Mn2 Sc1 Ti4 [I4/mmm]
functional: r²SCAN
volume of the unit cell: 244.7 Å³
number of formula units Z: 2

Fe2 Pt3 Sn1 [Cmmm]
functional: r²SCAN
volume of the unit cell (12 atoms): 181.8 Å³
volume per atom: 15.15 Å³

Au1 Nb2 Pt1 [Cmmm]
functional: r²SCAN
volume of the unit cell: 133.7 Å³
number of formula units Z: 2
volume per atom: 16.71 Å³

NaF5 [I41/amd]
functional: optB88-vdW
volume of the unit cell: 316.9 Å³
number of atoms in the cell: 24
volume per atom: 13.20 Å³

Ca3 Ir1 O6 [Fm3̄m]
functional: GGA-PBEsol
remark: doubtful
volume of the unit cell: 533.6 Å³
number of formula units Z: 4
volume per atom: 13.34 Å³

cubic HfO2 [Fm-3m]
functional: GGA-PBEsol
volume of the unit cell: 128.6 Å³
number of formula units Z: 4

cubic perovskite CaSnO3 [Pm-3m]
functional: WC
volume of the unit cell: 64.71 Å³
number of formula units Z: 1

SrCa2Te3 [P-3m1]
functional: HSE
volume of the unit cell: 204.5 Å³
number of atoms in the cell: 6

Al2 Fe1 Ti1 [F4̄3m]
functional: GGA-PBEsol
volume of the unit cell: 212.2 Å³
number of atoms in the cell: 16

trigonal Te [P3121]
functional: SevenNet-l3i5+D3(BJ) (machine-learned potential)
volume of the unit cell: 96.38 Å³
number of atoms in the cell: 3
volume per atom: 32.13 Å³

Al4 Ir1 Rh1 Y2 [Amm2]
functional: r²SCAN
volume of the unit cell (Z = 2): 303.2 Å³

C2 Co1 Cr2 Fe3 Ga2 [Fmmm]
functional: GGA-PBEsol
volume of the unit cell: 421.9 Å³
number of formula units Z: 4